First-principles data

Pb3Bi (space group Pm-3m) (mu star: 0.09) was studied in linear response in PBEsol with spin-orbit coupling, where its electron-phonon coupling λ with spin-orbit coupling equals 1.95.